Crystal  Space group  Case  Theory  Remark  Result
Ag<sub>2</sub>Au  #63  -  r2SCAN  -  silver 4d density of states at the Fermi energy per eV per silver atom 0.044; gold 5d density of states at the Fermi energy per eV per gold atom 0.067
BiSbSe<sub>3</sub>  #160  under an applied pressure of 3 GPa  PET-OMat-S+D3(BJ) (machine-learned potential)  -  lowest zone-centre optic mode frequency (negative when imaginary) 51.88 cm-1
AcMnAsO<sub>6</sub>  #149  -  r2SCAN+U  -  EFG V<sub>zz</sub> (Mn) 1.38 ×10²¹ V/m²; electric field gradient asymmetry η at the manganese nucleus 0.01; absolute value of eQV_zz/h at the manganese nucleus 11.0 MHz; highest nuclear quadrupole resonance frequency of manganese 3.30 MHz; EFG V<sub>zz</sub> (Ac) -40.5 ×10²¹ V/m²; electric field gradient asymmetry η at the actinium nucleus 0.00
GaP  -  Mo<sub>i</sub> diffusion, neutral  RPA+ on r2SCAN's orbitals  If the spin changes on the way, to 4 unpaired electrons, the barrier in r2SCAN could be as low as 1.72 eV; If the spin changes on the way, to 4 unpaired electrons, the barrier in HSE06 could be as low as 1.74 eV; If the spin changes on the way, to 2 unpaired electrons, the barrier in r2SCAN in the smaller cell could be as low as 2.10 eV  activation energy for 3D migration 2.43 eV
BaPt5Ga2  Immm  -  r2SCAN  metallic, and in good metals electrons carry most of the heat  B/G ratio 2.60; compressional wave velocity 3.85 km s⁻¹; v<sub>t</sub> 1.94 km s⁻¹; Debye sound velocity v<sub>D</sub> 2.18 km s⁻¹; T<sub>D</sub> 246 K; glass limit of κ<sub>lat</sub> 0.62 W/mK
TaSi<sub>2</sub>CGe<sub>2</sub>  #44  -  HSE06  -  volume per atom 17.7 Å³ per atom
CsAc<sub>2</sub>(IO<sub>6</sub>)(O<sub>2</sub>)  #10  -  r2SCAN  -  average volume of cesium atoms by Bader partitioning 33.6 Å³; average volume of actinium atoms by Bader partitioning 21.1 Å³; average volume of iodine atoms by Bader partitioning 8.4 Å³; average volume of oxygen atoms by Bader partitioning 14.2 Å³
Ca2RuRh3Si4  P-4m2  -  r2SCAN  -  calcium 3d density of states at the Fermi energy per eV per calcium atom 0.27; ruthenium 4d density of states at the Fermi energy per eV per ruthenium atom 0.52; rhodium 4d density of states at the Fermi energy per eV per rhodium atom 0.26; silicon 3p density of states at the Fermi energy per eV per silicon atom 0.23
BaSrPt  #12  -  r2SCAN+rVV10  -  interband part of Im ε(ω) at a photon energy of 3 eV 5.2; interband part of Im ε(ω) at a photon energy of 5 eV 4.8
Pb<sub>3</sub>SnS<sub>4</sub>  #11  neutral vacancy on the Pb sublattice (site 3 of 3), 32-atom supercell, referenced to the pure elements  LDA  doubtful: it includes the strain energy of another functional's geometry  energy of formation 2.04 eV
GaN with a Be<sub>0.7</sub>Ga<sub>0.3</sub>O<sub>1.15</sub> overlayer  -  -  r2SCAN with hybrid band edges  a learned potential made the glass  valence-band edge of GaN above that of Be<sub>0.7</sub>Ga<sub>0.3</sub>O<sub>1.15</sub> 1.61 eV
ε-Ti<sub>2</sub>N  -  dilute Nb incorporated on the Ti sublattice  r2SCAN  -  ΔH<sub>sol</sub> at saturation 0.32 eV; volume change 2.1 Å³ per solute atom
Li<sub>2</sub>CrOBr<sub>5</sub>  #8  -  PBEsol+SOC  -  net spin moment 0.11 μB/atom
Co<sub>6</sub>OF<sub>11</sub>  #38  -  HSE06  -  largest absolute integrated magnetization in any Co atomic sphere 2.86 μ_B; largest absolute integrated magnetization in any O atomic sphere 0.38 μ_B
Na on a GaAs (001) substrate  -  -  r2SCAN  -  areal energy density of the interface -0.542 J/m²
MnRhP  P-62m  neutral P vacancy, site 1a at 0 0 0, P-rich  r2SCAN  -  unrelaxed defect formation energy 2.32 eV; total moment difference (final − initial) 1 μ_B
BiSc2AlN4  Pmmm  -  SevenNet-0 (machine-learned potential)  -  Hill shear modulus 105.2 GPa; isotropic Young's modulus in the Voigt–Reuss–Hill (VRH) scheme 271.6 GPa; Poisson's ratio (Voigt–Reuss–Hill average) 0.291; polycrystalline P-wave velocity 7.343 km s⁻¹; shear sound speed (polycrystalline) 3.990 km s⁻¹; Debye temperature derived from elastic moduli 578.9 K
YCuTeS  #14  -  r2SCAN  -  B 61.5 GPa
SrGa2O4  P21/c  holes  r2SCAN+SOC  The holes are so heavy that they may hop rather than move in bands, which the calculation assumes  (S²σ/τ)_max at T = 300 K 2.9 ×10¹⁰ W/(m K² s); (S²σ/τ)_max at T = 600 K 4.2 ×10¹⁰ W/(m K² s); (S²σ/τ)_max at T = 900 K 4.2 ×10¹⁰ W/(m K² s)
BiScO4  Cmmm  -  a learned potential, quasi-harmonic to first order, on a structure that the potential relaxed and DFT didn't  -  orientationally averaged coefficient of linear thermal expansion α at 300 K from a machine-learned interatomic potential 3.5 10⁻⁶/K; MLIP-predicted mean CLTE, 300 K to 1000 K 4.8 10⁻⁶/K; Grüneisen parameter γ at 300 K (MLIP) 0.71; thermal pressure coefficient at 300 K from a machine-learning potential 1.79 MPa/K; a-axis CTE at 300 K (MLIP) 0.7 10⁻⁶/K; coefficient of thermal expansion in the b direction at 300 K calculated with a machine learning interatomic potential 3.7 10⁻⁶/K
Ni<sub>7</sub>Ga<sub>3</sub>  #12  -  r2SCAN  -  nickel 3d density of states at the Fermi energy per eV per nickel atom 0.59; gallium 4s density of states at the Fermi energy per eV per gallium atom 0.039; gallium 4p density of states at the Fermi energy per eV per gallium atom 0.14
K2SiO2(OH)2·5H2O  P21  -  r2SCAN+rVV10  -  volume per atom 9.4 Å³ per atom
NdYbS<sub>3</sub>  #63  -  r2SCAN  -  N(E<sub>F</sub>) including spin-orbit coupling 0.24 per eV per atom
BaZn<sub>2</sub>GeSi  #107  -  r2SCAN  -  EFG V<sub>zz</sub> (Si) 2.62 ×10²¹ V/m²; electric field gradient asymmetry η at the silicon nucleus 0.00